DFT results

## 2H-WSe$_2$ (P6$_3$/mmc, #194)
rev-vdW-DF2 results
unit cell volume: 123.7 Å³
number of atoms in the cell: 6
volume per atom: 20.61 Å³